rhombohedral Sn₃Te₄ (space group R-3m) was studied in Eliashberg theory (on r2SCAN's linear response, with PBEsol's spin-orbit correction), where its coherence length ξ of the defect-free superconductor from r2SCAN, with any correction for spin-orbit interaction equals 94 nm, its λep⟨(ħω)²⟩ in r²SCAN, including any correction for spin–orbit coupling equals 60 meV² and its logarithmically averaged phonon energy ħω_log equals 6.5 meV. Within Eliashberg theory (on r2SCAN's linear response, with PBEsol's spin-orbit correction), BaWRe2N6 (space group Amm2) (spin-orbit: if heavy) is found to have a coherence length ξ of the defect-free superconductor from r2SCAN, with any correction for spin-orbit interaction of 23 nm, a spread of the SC gap Δ(k) over the FS (r2SCAN, incl. any SOC correction) of 49 % and a λep⟨(ħω)²⟩ in r²SCAN, including any correction for spin–orbit coupling of 1335 meV².